Computed values

Q: What does r²SCAN give for Hf₂AuC (space group Cmcm)?
A: The resistivity times mean free path along worst axis is 28.1 ×10⁻¹⁶ Ω m².